compound	space group	theory	daylight through a 10 nm film [%]	width of hyperbolic range [eV]	mean interband ε2 from 800 to 2500 nm
SrYPd2P2	P-3m1, trigonal	r2SCAN meta-GGA	39	0.96	9.5
Sc3Zr5N8	R-3m	r2SCAN meta-GGA	85	0.00	9.5
Tm15S22	C2/m, monoclinic	r2SCAN meta-GGA	87	0.39	1.2
SrY2Se3	P-3m1, trigonal	r2SCAN+rVV10	81	0.55	13
LiPd2Al4	R-3m, rhombohedral	r2SCAN meta-GGA	70	0.00	12
K3Ag2PbCl9	P-3m1, trigonal	r2SCAN+rVV10	92	0.00	6.0
InSn3Te4	P4/mmm, tetragonal	r2SCAN+rVV10	12	0.00	43
Sc2ZrPt3	Cmmm, orthorhombic	r2SCAN meta-GGA	54	0.00	18